Computed values

TiV$_2$Ir$_5$ [Pbam] | DFT-r2SCAN | EFG V$_{zz}$ (Ti): -2.11 ×10²¹ V/m² | asymmetry parameter of the electric field gradient at Ti: 0.47 | abs(C$_Q$) for Ti: 12.6 MHz | highest NQR transition frequency for Ti: 2.63 MHz | EFG V$_{zz}$ (V): -0.54 ×10²¹ V/m² | asymmetry parameter of the electric field gradient at V: 0.77
Ni$_5$ZnSb [P4/mmm] | DFT-r2SCAN | EFG V$_{zz}$ (Zn): -0.91 ×10²¹ V/m² | asymmetry parameter of the electric field gradient at Zn: 0.00 | abs(C$_Q$) for Zn: 2.68 MHz | highest NQR transition frequency for Zn: 0.803 MHz | EFG V$_{zz}$ (Sb): -9.81 ×10²¹ V/m² | asymmetry parameter of the electric field gradient at Sb: 0.00
SmCoGa$_5$ [P4/mmm] | DFT-r2SCAN | EFG V$_{zz}$ (Co): -0.88 ×10²¹ V/m² | asymmetry parameter of the electric field gradient at Co: 0.00 | abs(C$_Q$) for Co: 8.97 MHz | highest NQR transition frequency for Co: 1.92 MHz
Ti(CO3)2 [P21/c] | DFT-r2SCAN | EFG V$_{zz}$ (Ti): -2.46 ×10²¹ V/m² | asymmetry parameter of the electric field gradient at Ti: 0.83 | abs(C$_Q$) for Ti: 14.7 MHz | highest NQR transition frequency for Ti: 2.92 MHz | EFG V$_{zz}$ (C): 2.68 ×10²¹ V/m² | asymmetry parameter of the electric field gradient at C: 0.22